Computed values

Calculations on Eu₂Mo₂O₇ (Fd-3m) with r²SCAN yield a shear elastic modulus of 82.1 GPa and a Young's modulus of elasticity of 212 GPa.

With r²SCAN, we obtain for Ba2Zn4InSi3 (P-4m2) an electric field gradient Vzz at Ba of 5.01 ×10²¹ V/m², a Ba-site field-gradient asymmetry parameter of 0.50, a Ba quadrupolar coupling constant CQ (absolute value) of 28.6 MHz, a highest nuclear quadrupole resonance frequency of barium of 14.9 MHz, an electric field gradient Vzz at In of -18.4 ×10²¹ V/m² and an In-site field-gradient asymmetry parameter of 0.00.

With r²SCAN, we obtain for a boron substitutional next to a nitrogen substitutional in diamond-cubic Ge a charge-state transition level (0/-1) referenced to the VBM of 0.35 eV, a charge-state transition level (-1/-3) referenced to the VBM of 0.43 eV and a charge-state transition level (-3/-4) referenced to the VBM of 0.58 eV.

With r2SCAN+rVV10, we obtain for P2O3 (P21) (layer: kind 1 of 2) a 1L electron affinity of 2.18 eV, a layer height h from lowest to highest nucleus of 1.97 angstrom, a basal spacing of the crystal of 3.98 angstrom and a shortest interatomic distance between layers of 3.14 angstrom.

Calculations on Pnma CaTiO3(001) on P21/c La2Si2O7(011) with r2SCAN+rVV10 with HSE06 band edges yield a valence-band edge of CaTiO₃ above that of La₂Si₂O₇ of -0.313 eV and a conduction-band edge of CaTiO₃ above that of La₂Si₂O₇ of -3.34 eV.

Calculations on the (01-12) surface of L11 CoPt (R-3m) with r²SCAN yield a WF of 5.3 eV.

With r²SCAN, we obtain for Nb3Mn8In (Cm) a NN Mn–Mn separation of 2.42 angstrom, a NN Nb–Nb separation of 2.79 angstrom, a nearest-neighbour Nb–Mn distance of 2.85 angstrom and a nearest-neighbour Mn–In distance of 2.89 angstrom.

Calculations on electrons in Ca3P6O6N8 (P-3) with r2SCAN with spin–orbit coupling yield an absolute Seebeck coefficient S(T = 600 K) at doping level N = 1e+18 cm⁻³ of -617 uV/K, an absolute Seebeck coefficient S(T = 600 K) at doping level N = 1e+19 cm⁻³ of -421 uV/K, an absolute Seebeck coefficient S(T = 600 K) at doping level N = 1e+20 cm⁻³ of -238 uV/K and an absolute Seebeck coefficient S(T = 600 K) at doping level N = 1e+21 cm⁻³ of -105 uV/K.

Calculations on La₂Mg₄IrPd (Amm2) with r²SCAN yield a mean Bader effective charge QB of La of 1.19 e, a mean Bader effective charge QB of Mg of 1.02 e, a mean Bader effective charge QB of Ir of -3.55 e and a mean Bader effective charge QB of Pd of -2.89 e.

With r2SCAN+rVV10 and r2SCAN, we obtain for WMoSeS₃ (P-6m2) (remark: signs depend on the cell's orientation) a piezo coefficient d22 of 0.5 pC/N.

Calculations on Mg₄Rh₄PbSi₃ (I4mm) with PET-MAD-S 1.6 (machine-learned potential) yield a Hill-averaged shear modulus GH of 42.23 GPa, a Young's modulus E in the Hill approximation of 110.1 GPa, a C11 of 186.7 GPa, a C12 of 30.18 GPa, a C13 of 64.83 GPa and a C33 of 148.9 GPa.

Calculations on the (100) brownmillerite-type Ca₂MnGaO₅ surface (Ima2) (outermost layer O, subsurface Mn and, on the other side, outermost layer Ca, subsurface O) with r²SCAN yield an avg. surface energy γs of 1.72 J/m² and an average of the principal surface stresses (mean of both faces, tension positive) of 1.5 N/m.

With r2SCAN+U+rVV10, we obtain for Fe2PtCl8 (C2/m) an electric field gradient Vzz at Fe of 8.85 ×10²¹ V/m² and a Fe-site field-gradient asymmetry parameter of 0.77.

With r²SCAN, we obtain for K₃EuSi₃O₈(OH)₂ (Pnma) a single-crystal elastic constant C11 of 126 GPa, a single-crystal elastic constant C12 of 33.5 GPa, a single-crystal elastic constant C13 of 32.2 GPa, a single-crystal elastic constant C22 of 63.0 GPa, a single-crystal elastic constant C23 of 23.9 GPa and a single-crystal elastic constant C33 of 108 GPa.

Calculations on Ba₃SrO₄ (Pm-3m) with GGA-PBEsol yield a lowest ω_opt(Γ) (< 0 if imaginary) of -88.27 cm⁻¹, a ⟨ε∞⟩ of 4.194, a static refractive index n(0) averaged over directions of 2.048 and an optical anisotropy Δn (ne − no) of 0.000.

Calculations on La2PtAgGe4 (Amm2) with r²SCAN (remark: metallic, and in good metals electrons carry most of the heat) yield a bulk-to-shear modulus ratio of 2.37, a longitudinal acoustic velocity of 4.15 km/s, a transverse elastic wave velocity vt of 2.16 km/s, an average sound speed v_avg of 2.42 km/s, a Debye temperature of 258 K and a minimum lattice thermal conductivity of 0.60 W m⁻¹ K⁻¹.